DFT results

[r²SCAN] EuMoO4F [P21/c], (100) surface, ending in O over half a plane of O, Mo, O and O: surface formation energy = 0.52 J/m2
[r²SCAN] VFeBi(100) slab [F-43m, cubic]: surface formation energy = 1.00 J/m2
[r²SCAN] Ni2GaS3(001) slab [Cc, monoclinic]: surface formation energy = 0.57 J/m2
[r²SCAN] MgBeGeSiN4(010) slab [Pc, monoclinic]: surface formation energy = 2.03 J/m2
[r²SCAN] VNiGa [P-6m2], (11-20) surface, 6.1 Å film: surface formation energy = 2.22 J/m2
[r²SCAN] Ca(N3)2(011) slab [Fddd, orthorhombic]: surface formation energy = 0.24 J/m2
[r²SCAN] AgCd3 [Pm-3m], (111) surface: surface formation energy = 0.44 J/m2
[r2SCAN+rVV10] Sb3Se4 [R-3m], (10-11) surface, ending in Se over Sb, Se and Sb: surface formation energy = 0.30 J/m2
[r²SCAN] Si2N3H(201) slab [Cmc21, orthorhombic]: surface formation energy = 2.21 J/m2
[HSE] ordered GeSe0.5Te0.5(11-20) slab [R3m, rhombohedral], 4.1 Å thick: surface formation energy = 0.17 J/m2
[HSE] Rh3Sn(10-10) slab [P63/mmc, hexagonal], 4.8 Å thick (remark: doubtful: it includes the strain energy of another functional's geometry): surface formation energy = 1.60 J/m2
[r2SCAN+SOC] Pt2GeBi(100) slab [Pbcm, orthorhombic], 7.8 Å thick: surface formation energy = 0.34 J/m2
[r2SCAN+rVV10] Sr2Pt2In(110) slab [C2/c, monoclinic]: surface formation energy = 0.99 J/m2
[r2SCAN+rVV10] Ba2ZnS3 [Pnma], (101) surface, ending in Ba over 2 S and BaS: surface formation energy = 0.69 J/m2
[r²SCAN] Ca2Zn2Si3(100) slab [Cmcm, orthorhombic]: surface formation energy = 0.92 J/m2
[r²SCAN] D03 TaW3(331) slab: surface formation energy = 3.66 J/m2
[r²SCAN] Sr2ReN3 [C2/c], (10-1) surface: surface formation energy = 0.66 J/m2
[HSE] RhIn2 [P-62m], (10-10) surface, 19.2 Å film (remark: doubtful: it includes the strain energy of another functional's geometry): surface formation energy = 1.02 J/m2
[r²SCAN] Sr3Bi5 [Fdd2], (111) surface: surface formation energy = 0.41 J/m2
[r²SCAN] K3GaO3(001) slab [C2/m, monoclinic]: surface formation energy = 0.54 J/m2
[r²SCAN] Cr2MnFeAl2(110) slab [P4mm, tetragonal]: surface formation energy = 1.63 J/m2
[DFT-LDA] Y2CuGa(110) slab [Fm-3m, cubic], 4.9 Å thick (remark: doubtful: it includes the strain energy of another functional's geometry): surface formation energy = 1.24 J/m2
[r²SCAN] Li2PtO2(100) slab [Immm, orthorhombic]: surface formation energy = 0.76 J/m2
[r²SCAN] Ga4SnSb2Se [I-42m], (110) surface: surface formation energy = 0.53 J/m2
[r²SCAN] Zr3RuO(021) slab [Cmcm, orthorhombic], half a layer of O termination above Zr: surface formation energy = 2.00 J/m2
[r²SCAN] La2GdO3 [P-3m1], (10-11) surface: surface formation energy = 1.02 J/m2
[r²SCAN] LaCo2Ge2(001) slab [I4/mmm, tetragonal]: surface formation energy = 1.26 J/m2
[r2SCAN+rVV10] Ba4PtBi2(103) slab [I-42d, tetragonal] (remark: may be polar): surface formation energy = 0.60 J/m2
[r2SCAN+rVV10] In2Si2O7(20-1) slab [C2/m, monoclinic]: surface formation energy = 1.41 J/m2
[GGA-PBEsol] LaAg3Al(100) slab [I4mm, tetragonal], 8.6 Å thick: surface formation energy = 1.03 J/m2
[DFT-LDA] Cs2Zn2STe2(010) slab [C2/m, monoclinic], 11.0 Å thick (remark: doubtful: it includes the strain energy of another functional's geometry): surface formation energy = 0.33 J/m2
[optPBE-vdW] InNiBi [F-43m], (110) surface, 4.5 Å film (remark: doubtful: it includes the strain energy of another functional's geometry): surface formation energy = 0.61 J/m2